Computed values

Hf4MoIr3 (#139) / HSE06 / unit cell volume 278.5 Å³ / number of formula units Z 2 / volume per atom 17.41 Å³
Be12Ni (I4/mmm) / PET-OMat-S (machine-learned potential) / unit cell volume (Z = 2) 212.5 Å³
hafnium disulfide (HfS2) (#186) / rVV10 / unit cell volume (6 atoms) 137.9 Å³
Ga2Al4P3As3 (#156) / PET-OMAD-S (machine-learned potential) / unit cell volume 258.7 Å³ / number of formula units Z 1
Pd3Ni3Cu2AuIn3 (P-1) / SevenNet-0 (machine-learned potential) (remark: doubtful: it relaxed to a cell whose proportions differ from the given one's by over 8%) / unit cell volume 181.1 Å³ / number of formula units Z 1
monoclinic titanium monoxide / TPSS / unit cell volume (20 atoms) 214.6 Å³ / volume per atom 10.73 Å³
Hf2Sn2S7Se (#8) / PBEsol / unit cell volume 554.4 Å³ / number of formula units Z 2
PON (R3m) / PBE / unit cell volume (hexagonal axes) 875.3 Å³ / number of atoms in the cell 54 / volume per atom 16.21 Å³
rock-salt NbC (Fm-3m) / PBE / unit cell volume 89.88 Å³ / number of atoms in the cell 8
ordered Hg0.25Cd0.75Te (#215) / r2SCAN+rVV10 / unit cell volume (8 atoms) 277.0 Å³
La2ZrZn (#99) / r²SCAN / unit cell volume 108.7 Å³ / number of atoms in the cell 4
Sc2Se2S (#71) / r²SCAN / unit cell volume 232.0 Å³ / number of atoms in the cell 10 / volume per atom 23.20 Å³
TiMoRuCo3 (#160) / MACE-MPA-0 (machine-learned potential) / unit cell volume (hexagonal axes, Z = 3) 233.0 Å³
BiB3S6 (#146) / r2SCAN+rVV10 / unit cell volume (hexagonal axes, 30 atoms) 665.4 Å³
Sn3PbO8 (#6) / r²SCAN / unit cell volume 144.6 Å³ / number of formula units Z 1
MoTiN2 (#160) / LDA / unit cell volume (hexagonal axes) 138.7 Å³ / number of atoms in the cell 12